First-principles data

formula & symmetry & theory & result \\
\hline
NbV2Rh & Ama2 & r2SCAN & average Bader volume of Nb 14.9 Å³; average Bader volume of V 11.4 Å³; average Bader volume of Rh 20.9 Å³ \\
AlSr2Ge3 & Pnma & r2SCAN & average Bader volume of Sr 20.0 Å³; average Bader volume of Al 12.0 Å³; average Bader volume of Ge 34.0 Å³ \\
Co2La5Te & I4/mcm & r2SCAN & average Bader volume of La 26.8 Å³; average Bader volume of Co 25.4 Å³; average Bader volume of Te 39.8 Å³ \\
Cd2SnO4 & Pbam & r2SCAN & average Bader volume of Cd 14.2 Å³; average Bader volume of Sn 10.1 Å³; average Bader volume of O 12.6 Å³ \\
Sn3Br5F & C2/m & r2SCAN+rVV10 & average Bader volume of Sn 23.7 Å³; average Bader volume of Br 38.6 Å³; average Bader volume of F 18.5 Å³ \\
MnTi2Zr & Immm & r2SCAN & average Bader volume of Zr 17.1 Å³; average Bader volume of Ti 14.3 Å³; average Bader volume of Mn 21.3 Å³ \\
BaS2 & C2/c & r2SCAN+rVV10 & average Bader volume of Ba 26.9 Å³; average Bader volume of S 30.3 Å³ \\
SnCuYSe3 & P21/m & r2SCAN+rVV10 & average Bader volume of Y 14.9 Å³; average Bader volume of Cu 13.4 Å³; average Bader volume of Sn 23.1 Å³; average Bader volume of Se 31.2 Å³ \\
In14Co7Zr9 & Fm-3m & r2SCAN & average Bader volume of Zr 15.4 Å³; average Bader volume of Co 16.8 Å³; average Bader volume of In 23.6 Å³ \\
SnZn4Sr2Si3 & P-4m2 & r2SCAN & average Bader volume of Sr 18.7 Å³; average Bader volume of Zn 17.0 Å³; average Bader volume of Sn 25.9 Å³; average Bader volume of Si 24.0 Å³ \\
Sr2GaTeSe5 & Cmc21 & r2SCAN+rVV10 & average Bader volume of Sr 19.6 Å³; average Bader volume of Ga 14.9 Å³; average Bader volume of Te 25.5 Å³; average Bader volume of Se 33.1 Å³ \\
Al7Ni3 & Im-3m & r2SCAN & average Bader volume of Ni 26.5 Å³; average Bader volume of Al 9.1 Å³ \\